DFT results

formula  symmetry  case  theory  remark  result
Au2GeS3  Cmc21, #36  -  r²SCAN+rVV10  without LO-TO splitting  top optical phonon 417 cm-1
BaBi2Ta2O9  I4/mmm  electrons  r²SCAN + spin-orbit coupling  -  Seebeck coefficient at 300 K (doping 1e+18 per cm³) -530 μV/K; Seebeck coefficient at 300 K (doping 1e+19 per cm³) -334 μV/K; Seebeck coefficient at 300 K (doping 1e+20 per cm³) -160 μV/K; Seebeck coefficient at 300 K (doping 1e+21 per cm³) -32 μV/K
ZnInAlO4  Cmcm  Mn on Zn's site  HSE  -  transition level above valence band (+1/0) 1.07 eV; transition level below conduction band (+1/0) 2.26 eV
LaNiBN  P4/nmm  -  HSE  -  density of states within about 0.2 eV of the Fermi level 0.293 states/eV per atom
Ba2Fe2OS2F2  I4/mmm, #139  -  r²SCAN  -  highest phonon frequency 461 cm-1; mean phonon frequency 194 cm-1; Debye temperature of the mean phonon frequency 372 K; widest phonon gap 0 cm-1; zero point energy 36.1 meV/atom; isochoric specific heat at 298 K 0.408 J/(g K)
barium cobalt boride BaCo2B2  I4/mmm, #139  -  r²SCAN  -  calculated band gap 0.0 eV
Ga2Si2O7  P21/c, #14  Ga on the Si site, at the chemical potential limit most favorable to the defect  r²SCAN with HSE06 band edges  further charges may be stable  formation energy with Fermi level in mid gap 1.32 eV
TiTaOs2  Fm-3m  -  r²SCAN+rVV10  -  energy of formation -0.6 eV/atom
rutile-type SnO2 (100) covered by Ni (001)  -  -  r²SCAN+rVV10  -  spacing 1.34 Å
magnesium iridium oxide MgIrO4  Pnc2, #30  -  r²SCAN  -  shear modulus 88.9 GPa; Young's modulus 226 GPa; Poisson ratio 0.27; density 7.28 g/cm³; hydrostatic bulk modulus 160 GPa; universal anisotropy index 0.85
intermetallic TmMn4Al8  I4/mmm, #139  -  r²SCAN  -  energy of formation -0.4 eV/atom
cubic ZnS (110) covered by Nb (110)  -  -  r²SCAN+rVV10  -  shortest distance across 2.48 Å; interface dipole 0.502 eV